First-principles data

Task: estimate the r2SCAN meta-GGA result for UAg2Na2Se4 in C2/m.
Answer: distance to the convex hull 20 meV per atom, atomization energy per atom 3.68 eV atom⁻¹ and D_calc 6.03 g/cc

Q: What does r2SCAN meta-GGA give for ReLi5O5 in C2/m?
A: The distance to the convex hull is 41 meV per atom, the atomization energy per atom is 4.71 eV atom⁻¹, the D_calc is 4.86 g/cc and the ΔHf (incl. SOC) is -2.015 eV atom⁻¹.

Q: What does r2SCAN+rVV10 give for PaBeCsS4 in P2_1/m?
A: The distance to the convex hull is 39 meV per atom, the atomization energy per atom is 5.04 eV atom⁻¹, the D_calc is 4.85 g/cc and the ΔHf (incl. SOC) is -1.643 eV atom⁻¹.

Q: What does r2SCAN+rVV10 give for AgTl2CsBr4 in Cmcm?
A: The distance to the convex hull is 41 meV per atom, the atomization energy per atom is 2.89 eV atom⁻¹, the D_calc is 5.53 g/cc and the ΔHf (incl. SOC) is -1.026 eV atom⁻¹.

Q: What does r2SCAN meta-GGA give for Zn4KAs3 in R-3m?
A: The distance to the convex hull is 8 meV per atom, the atomization energy per atom is 2.30 eV atom⁻¹ and the D_calc is 5.00 g/cc.

Task: estimate the r2SCAN+U result for LiCrCO7S in P2_1.
Answer: distance to the convex hull 64 meV per atom and D_calc 2.37 g/cc

Task: estimate the r2SCAN+rVV10 result for ThMnBa2Se5 in Cmc2_1.
Answer: distance to the convex hull 26 meV per atom, atomization energy per atom 5.06 eV atom⁻¹, D_calc 5.88 g/cc and ΔHf (incl. SOC) -1.971 eV atom⁻¹

Task: estimate the r2SCAN+rVV10 result for AuI in P42/ncm.
Answer: distance to the convex hull 4 meV per atom, atomization energy per atom 2.66 eV atom⁻¹, D_calc 8.43 g/cc and ΔHf (incl. SOC) 0.005 eV atom⁻¹
Experimentally, AuI (P42/ncm) has a cohesive energy of 117.4 kcal/mol (298 K), a density of 8.25 g/cm³ (293 K, pycnometry) and a formation enthalpy of 0 eV/atom (298 K).